Simulation summary

Sc5Hf (Amm2) by DFT (r2SCAN) => 3d-projected local density of states at the Fermi level per eV per scandium atom 0.88, 5d-projected local density of states at the Fermi level per eV per hafnium atom 1.22
bcc Mo (111)/tetragonal SrMoO4 (001) by r2SCAN+rVV10 => shortest interatomic distance across the interface 1.90 Å, interfacial dipole 0.400 eV
Mg4NiGa (I4/mcm) by DFT (r2SCAN) => Ni 3d electron count per atom (filled states) 9.1, centre of gravity of the occupied Ni 3d states with respect to the Fermi energy -1.79 eV, Ga 4s electron count per atom (filled states) 1.6, centre of gravity of the occupied Ga 4s states with respect to the Fermi energy -6.73 eV, Ga 4p electron count per atom (filled states) 3.6, centre of gravity of the occupied Ga 4p states with respect to the Fermi energy -2.69 eV
Pm-3m ScF3(110) on I-42d CuInSe2(110) by r2SCAN+rVV10 with HSE06 band edges => band offset VBM(ScF3) − VBM(CuInSe2) -5.87 eV, band offset CBM(ScF3) − CBM(CuInSe2) 2.18 eV
Ag6MgF8 (R-3), n-type conduction by r2SCAN + SOC (remark: The undoped crystal's own electrons and holes change the coefficient by 10 μV/K or more up to 10¹⁸ per cm³ at 900 K, and the second set's often at heavier doping and lower temperature too. Those values hang on the gap, and on giving electrons and holes the same relaxation time. r2SCAN usually makes a gap too narrow. HSE06 gives these bands a gap of 2.28 eV) => Seebeck coefficient α for a doping density of 1e+18/cm³ at 300 K -408 μV/K, Seebeck coefficient α for a doping density of 1e+19/cm³ at 300 K -217 μV/K, Seebeck coefficient α for a doping density of 1e+20/cm³ at 300 K -71 μV/K
CaY2Ag2Al7 (R-3m) by DFT (r2SCAN) => electronic density of states at the Fermi level N(E_F) 0.39 per eV per atom
Cs2LaGdS4 (P-3m1) by r2SCAN+rVV10 => nearest-neighbour Gd–S distance 2.82 Å, nearest-neighbour La–S distance 2.89 Å, nearest-neighbour Cs–S distance 3.49 Å
In2Ga2P3As (R3m) by DFT-PBEsol => V/N 23.3 Å³ per atom
ZnNiSnO4 (Imma) by r2SCAN+U => root mean square displacement (RMSD) of Sn along the crystallographic a axis at 298 K 0.066 Å, root-mean-square displacement of tin atoms along b at 298 K 0.052 Å, root-mean-square displacement of tin along the c axis at 298 K 0.060 Å, root mean square displacement (RMSD) of O along the crystallographic a axis at 298 K 0.072 Å, root-mean-square displacement of oxygen atoms along b at 298 K 0.069 Å, root-mean-square displacement of oxygen along the c axis at 298 K 0.071 Å
C13H10ClN3O3 (P-1) by r2SCAN+rVV10 => m_h at 20° to [100] 1.0 m_e, hole mass 5° off [1−10] 3.2 m_e
zinc thiogallate (ZnGa2S4) (P-42m), at a temperature of 600 K by DFT (r2SCAN) => phonon frequency below which 50% of the heat is carried for a grain size of 100 nm 69 cm⁻¹, phonon frequency below which 90% of the heat is carried for a grain size of 100 nm 121 cm⁻¹
BaPd3Ge (I4mm) by MS-B86bl => mean density of states in a window of roughly ±0.2 eV centred on E_F 0.316 states/eV per atom
bcc platinum by DFT (r2SCAN) => imaginary part of the interband dielectric function at 3 eV 8.4, imaginary part of the interband dielectric function at 5 eV 4.9
Fm-3m Al(110) on Pbcn CaNb2O6(100) by r2SCAN+rVV10 => shortest interatomic distance across the interface 3.16 Å, interfacial dipole 1.42 eV
VNIBr3 (P-1) by rVV10 => mass density 4.161 g/cm³, mean nearest-neighbour (NN) spacing 2.130 Å, a 6.416 Å, unit-cell parameter b 7.790 Å, lattice constant c 8.121 Å, mean radius of the first coordination shell around the bromine site 2.531 Å
PaNiSn (F-43m) by DFT (r2SCAN) => mass density 10.35 g/cm³, cohesive energy E_c 5.23 eV per atom, total density of states (TDOS) at E_F 0.64 per eV per atom
AgAlSiTe4 (I-4), at a temperature of 600 K by r2SCAN+rVV10 => κ_L ∥ a (within one 100 nm grain) 0.86 W/(m·K), b-axis lattice thermal conductivity of a single 100 nm grain 0.86 W/(m·K), grain-interior phonon thermal conductivity parallel to c at 100 nm grain size 0.82 W/(m·K)
SmPt3Cu2 (P6/mmm) by DFT (r2SCAN) => V/N 16.9 Å³ per atom
Te6O11Cl2 (Cmcm) by r2SCAN+rVV10 => Te 5s electron count per atom (filled states) 1.5, mean energy of the filled tellurium 5s states measured from the valence band edge -8.25 eV, Te 5p electron count per atom (filled states) 1.8, mean energy of the filled tellurium 5p states measured from the valence band edge -4.51 eV, Cl 3p electron count per atom (filled states) 5.6, mean energy of the filled chlorine 3p states measured from the valence band edge -1.16 eV
NaNpVCl6 (P-31c) by r2SCAN+U => average atomic basin volume of sodium from Bader analysis 9.8 Å³, average atomic basin volume of neptunium from Bader analysis 21.2 Å³, average atomic basin volume of vanadium from Bader analysis 11.5 Å³, average atomic basin volume of chlorine from Bader analysis 32.6 Å³
R-3 MgPdF6(01-12) on Ibam SiS2(100) by r2SCAN+rVV10 => work of interfacial separation 0.19 J/m^2, shortest interatomic distance across the interface 2.90 Å, interfacial dipole 0.96 eV
MnRh2Al4 (R-3m) by DFT-PBEsol => mass density 6.027 g/cm³, mean nearest-neighbour (NN) spacing 2.502 Å, a 4.195 Å, lattice constant c 19.99 Å, mean distance between the rhodium site and the 11 closest atoms 2.643 Å
NaRhTe2 (R-3m) by DFT-PBEsol (remark: doubtful) => low-frequency dielectric constant 25.7
Co5Cu (Amm2) by DFT (r2SCAN) => mass density 9.21 g/cm³, cohesive energy E_c 4.49 eV per atom, total density of states (TDOS) at E_F 0.68 per eV per atom